{"formula": "CsAg3F6 (cesium silver fluoride)", "sg": "Cmmm, No. 65", "xc": "SevenNet-l3i5 (machine-learned potential)", "unit cell volume [Å³]": 376.0, "number of atoms in the cell": 20}
{"formula": "ScGaZnO4 (scandium gallium zinc oxide)", "sg": "R3m, No. 160", "xc": "DFT (PBEsol)", "volume of the conventional unit cell (hexagonal axes, Z = 3) [Å³]": 236.8}